Simulation summary

Formula  Symmetry  Theory  Electrons per atom (filled shells, La 5d)  Electrons per atom (filled shells, La 4f)  Band centre from the Fermi level (filled shells, La 4f) [eV]  Electrons per atom (filled shells, As 4s)  Band centre from the Fermi level (filled shells, As 4s) [eV]  Electrons per atom (filled shells, As 4p)
La<sub>2</sub>AsSe  R-3m  r2SCAN+rVV10  2.0  0.2  -2.35  1.5  -10.59  3.7